Simulation summary

Task: estimate the DFT (PBE) result for Mn1 Ni5 Pt6 (#123).
Answer: D(E) averaged from about 0.4 eV below to about 0.4 eV above EF 1.367 states/eV per atom, spin polarization P close to the Fermi level -35.41 % and largest local magnetic moment (spin contribution) 3.667 Bohr magnetons

Task: estimate the r2SCAN meta-GGA result for CsCl-type ruthenium aluminide.
Answer: D(E) averaged from about 0.4 eV below to about 0.4 eV above EF 0.702 states/eV per atom, isotropically averaged Drude plasma energy 8.037 eV and direction-averaged resistivity scaling figure of merit (ρ0λ) 5.542 10⁻¹⁶ Ω m²

Q: What does r²SCAN+rVV10 give for AgGaO₂ (silver gallium oxide) (#156) (remark: doubtful)?
A: The D(E) averaged from about 0.4 eV below to about 0.4 eV above EF is 0.137 states/eV per atom.

Task: estimate the DFT (PBE) result for RhAl (R-3m) (remark: doubtful).
Answer: D(E) averaged from about 0.4 eV below to about 0.4 eV above EF 0.308 states/eV per atom